DFT results

## Ti2In [P63/mmc]
r2SCAN results
S at 298.15 K: 99.48 J/(mol K)